[r²SCAN] Hf2RuSi2 [C2/m]: ε_1 at 633 nm = 8.3, imaginary part of the dielectric constant at a wavelength of 633 nm = 20
[r2SCAN shifted to the HSE06 gap] Ba3AlN3 [P21/c]: calculated optical absorption onset relative to E_g = 0.12 eV, energy at which direct absorption first reaches 10 per micrometre = 2.79 eV, 589 nm absorption coefficient due to k-conserving transitions = 0.00 per μm, ideal solar cell efficiency for a 0.5 μm thick absorber with direct absorption only = 15.5 %
[r2SCAN+rVV10] amorphous Ge11As23Se66 (remark: a learned potential made the glass; this method failed its lab check; its conductivities tend to be low): thermal conductivity at 100 K from Allen-Feldman theory = 0.127 W m-1 K-1, thermal conductivity at 150 K from Allen-Feldman theory = 0.135 W m-1 K-1, thermal conductivity at 200 K from Allen-Feldman theory = 0.139 W m-1 K-1, thermal conductivity at 250 K from Allen-Feldman theory = 0.141 W m-1 K-1, thermal conductivity at 400 K from Allen-Feldman theory = 0.143 W m-1 K-1, thermal conductivity at 500 K from Allen-Feldman theory = 0.143 W m-1 K-1
[HSE06 with r2SCAN's spin-orbit shift] 2D heterostructure Sb2Te3/BiOBr: calculated band gap of the bottom layer = 3.08 eV, calculated band gap of the top layer = 0.718 eV
[SevenNet-l3i5 (machine-learned potential)] Cr4IrCoSi2 [P-4m2]: formation energy from the elements = -0.37 eV per atom
[r2SCAN+rVV10] Ag2GaAlTe4 [I-4], (001) surface, ending in half a plane of AgGa over 2 Te: surface energy averaged over both terminations = 0.58 J/m2, E_CBM − E_SS (lowest unoccupied surface state) = 0.78 eV, isotropic part of the mean tensile surface stress = 0.7 N/m
[PBEsol] Ta2NbWO6 [R3]: formation energy from the elements = -2.05 eV per atom
[r²SCAN] Ti3VAl2 [Cmmm]: elastic stiffness constant C11 = 223 GPa, elastic stiffness constant C12 = 31.8 GPa, elastic stiffness constant C13 = 117 GPa, elastic stiffness constant C22 = 227 GPa, elastic stiffness constant C23 = 107 GPa, elastic stiffness constant C33 = 144 GPa
[r²SCAN] Mn7Co [Im-3m], neutral Mn vacancy, site 6b at 0 0.5 0.5, Mn-rich: formation enthalpy = 1.25 eV
[r²SCAN] Y3WB7 [Cmcm]: small-sphere absorption in water over the 400–700 nm range = 13 μm²/μm³, small-sphere absorption in water over the 700–1350 nm range = 6.5 μm²/μm³
[r²SCAN] TbNi2Ge2 [I4/mmm]: unscreened Drude ħω_p = 4.95 eV, unscreened plasma energy (minimum over polarisation directions) = 4.46 eV, energy of the lowest-lying plasmon = 16.52 eV, Q_LSP (−ε′/ε″) at 633 nm = 0.00, solar absorptance α_s (opaque) = 45 %, luminous transmittance of a 10 nm thick film = 40 %
[r2SCAN+SOC] CuInHfS4 [Imma] (remark: The undoped crystal's own electrons and holes change the coefficient by 10 μV/K or more up to 10¹⁸ per cm³ at 600 K and up to 10¹⁹ at 900 K, and the second set's often at heavier doping and lower temperature too. Those values, of which some even have their sign reversed, hang on the gap, and on giving electrons and holes the same relaxation time. r2SCAN usually makes a gap too narrow. HSE06 gives these bands a gap of 1.29 eV): intrinsic electrical conductivity in the c direction divided by the relaxation time at room temperature = 2.8e-05 ×10¹⁸ per Ω m s, intrinsic electrical conductivity in the c direction divided by the relaxation time at 600 K = 0.018 ×10¹⁸ per Ω m s, intrinsic electrical conductivity in the c direction divided by the relaxation time at 900 K = 0.20 ×10¹⁸ per Ω m s